r2SCAN+rVV10 with HSE06 band edges predicts that MoTe2(001) (P21/m) on top of Cu2MgSiSe4(110) (Pmn21) (remark: this method failed a lab check: a barrier's change between two metals on one substrate) has a φ_Bn of 1.56 eV and a φ_Bp of 0.555 eV.

r2SCAN+D3(BJ) predicts that CsRbLi2TiSe4 (space group P2) has a formation enthalpy of -1.5 eV per atom.

r2SCAN+rVV10 gives triclinic C11H12Cl2N2OS2 (space group P-1) a number of electrons in occupied 2p states per N atom of 3.2, a band center ε_2p − E_VBM of occupied N states of -4.29 eV, a number of electrons in occupied 3p states per S atom of 3.8, a band center ε_3p − E_VBM of occupied S states of -2.96 eV, a number of electrons in occupied 3p states per Cl atom of 5.0 and a band center ε_3p − E_VBM of occupied Cl states of -3.60 eV.

r²SCAN gives orthorhombic Pt2CrW (space group Cmmm) (remark: not the ground state) a B_0 of 233 GPa.

GGA-PBEsol gives trigonal Hf2N2S (space group P-3m1) a formation enthalpy of -1.9 eV per atom.

r²SCAN gives trigonal WV8Nb3 (space group P3m1) a formation enthalpy of -0.1 eV per atom.

r2SCAN, harmonic gives Ni3Sn4 (space group C2/m) a maximum phonon energy ħω_max (r²SCAN) of 245 cm⁻¹, a lowest r2SCAN phonon frequency at zone-boundary points q = G/2 (negative if imaginary) of 58 cm⁻¹, a first phonon band gap edge ratio from r2SCAN (upper/lower, 1 when there is no gap) of 1.07 and a harmonic vibrational heat capacity per unit volume at 298 K calculated with r2SCAN of 2.235 MJ/(m³·K).

r²SCAN predicts that rhombohedral ScRbS2 (space group R3m) has a m_e* of 0.82 m_0.